## CdCaSrAsP (space group Cmc2_1, No. 36)
HSE06 results
maximum phonon frequency at Γ (simulation cell): 275.3 1/cm

## Li2NaN9 (space group C2/m, No. 12)
r2SCAN results
maximum phonon frequency at Γ (simulation cell): 2206 1/cm
alloy formation enthalpy from the C2/m parent compounds LiN3 and NaN3: 8.209 meV per atom

## ordered Ta0.5Nb0.5As0.5P1.5 (space group P1, No. 1)
r2SCAN results
maximum phonon frequency at Γ (simulation cell): 392.2 1/cm
alloy formation enthalpy from the Cm parent compounds TaNbAs4 and TaNbP4: 8.152 meV per atom

## Ca2H3Cl (space group P-3m1, No. 164)
r2SCAN results
maximum phonon frequency at Γ (simulation cell): 1173 1/cm

## SrZrO3 (space group P63/mmc)
r2SCAN results
maximum phonon frequency at Γ (simulation cell): 879.5 1/cm

## ordered MgInI0.5Br1.5Cl (space group Fmmm, No. 69)
BEEF-vdW results
maximum phonon frequency at Γ (simulation cell): 296.7 1/cm